DFT results

r²SCAN+rVV10 run on Be2Al2SnO7 (space group R32) finished: cell volume (hexagonal axes) = 441.7 Å³, number of formula units Z = 3, volume per atom = 12.27 Å³
r²SCAN+rVV10 run on Sn4SbSe7 (space group Cm) finished: unit cell volume = 646.6 Å³, number of formula units Z = 2